{"formula": "Ti5Ga2C3(01-12) surface", "sg": "R-3m", "xc": "r²SCAN", "specific surface energy [J/m²]": 2.0}
{"formula": "film of LaScO3(001) (Pnma) on PbS(110) (Fm-3m)", "xc": "r2SCAN+rVV10", "interfacial work of separation [J/m²]": 1.08, "shortest film–substrate distance [Å]": 2.29, "potential step due to the interface dipole [eV]": -0.43}
{"formula": "AsPO5", "sg": "P2_12_12_1", "case": "conduction electrons", "xc": "HSE06 with spin–orbit coupling", "thermopower S with 1e+18 carriers/cm³ at 600 K [uV/K]": -494, "thermopower S with 1e+19 carriers/cm³ at 600 K [uV/K]": -299, "thermopower S with 1e+20 carriers/cm³ at 600 K [uV/K]": -125}
{"formula": "Hf4O2AsTe", "sg": "P-6m2", "xc": "r²SCAN", "average volume per atom [Å^3/atom]": 16}
{"formula": "SrNd2Al2O7", "sg": "I4/mmm", "xc": "r²SCAN", "remark": "4f levels left out", "E_above_hull [meV per atom]": 0.0, "density [g cm⁻³]": 6.42}
{"formula": "ZrV5O3", "sg": "P31m", "case": "at the lattice parameters of ZrAg5O3", "xc": "r²SCAN", "lowest zone-center optical phonon frequency (negative if imaginary) [cm-1]": 85.92}
{"formula": "Sc2Ru5AlSi2", "sg": "P4/mbm", "xc": "r²SCAN", "stiffness coefficient c11 [GPa]": 295, "stiffness coefficient c12 [GPa]": 167, "stiffness coefficient c13 [GPa]": 124, "stiffness coefficient c33 [GPa]": 349, "stiffness coefficient c44 [GPa]": 98.6, "stiffness coefficient c66 [GPa]": 113}
{"formula": "FrCrMo2O8", "sg": "P-3m1", "xc": "r2SCAN+U", "Curie–Weiss temperature [K]": -13}
{"formula": "ScAg6Al6", "sg": "Immm", "xc": "r²SCAN", "N(EF) [per eV per atom]": 0.27}
{"formula": "PtGa2SiS6", "sg": "P-1", "xc": "r2SCAN+rVV10", "density [g cm⁻³]": 4.36, "energy above the lowest-energy combination of other phases [meV per atom]": 33, "cohesive energy [eV atom⁻¹]": 4.25}
{"formula": "GaAsO4", "sg": "C222_1", "case": "600 K", "xc": "r²SCAN", "ω at 50% κph accumulation [cm-1]": 47}
{"formula": "Ca7Rh20B14", "sg": "Fmmm", "xc": "r²SCAN", "L* (CIELAB colour)": 75, "CIE 1976 a* coordinate": -1, "b* value": 7, "chroma C*": 7}
{"formula": "alpha-PbO2-type SnO2", "case": "under +5.4% shear between [010] and [100]", "observed": "unstrained SnO2 (rutile, P42/mnm): highest zone-centre phonon 782 cm⁻¹ (single crystal, B2g)", "xc": "GGA-PBEsol", "remark": "without LO-TO splitting", "highest optical phonon frequency at Γ [cm-1]": 723}
{"formula": "Ba6Co25S27", "sg": "P-1", "xc": "r²SCAN", "shear elastic modulus [GPa]": 31.5, "E-modulus [GPa]": 77.9, "Poisson's ratio": 0.24, "density [g cm⁻³]": 4.98, "bulk modulus −V(∂P/∂V) [GPa]": 49.5, "elastic anisotropy index Aᵁ": 0.16}
{"formula": "Sr5Nb5O17", "sg": "Pnnm", "xc": "HSE06", "computed energy band gap [eV]": 0.0}
{"formula": "NiAsTe4", "sg": "P2/m", "xc": "r2SCAN+rVV10", "exfoliation energy normalised by in-plane area [meV/Å^2]": 23.7, "exfoliation energy per atom [meV per atom]": 100, "exfoliation energy E_exf referenced to a more stable stacking sequence [meV/Å^2]": 26.7, "N(EF) of the monolayer [per eV per atom]": 0.56, "work function W of the 2D sheet [eV]": 4.89}